α-calcium zinc phosphate was studied in r2SCAN, where its energy above hull equals 0.0 meV/atom, its cohesive energy equals 5.14 eV/atom and its density equals 3.64 g/cm³.
C6H11NO3 (P21) was studied in r2SCAN+rVV10, where its energy above hull equals 147 meV/atom, its cohesive energy equals 4.48 eV/atom and its density equals 1.50 g/cm³.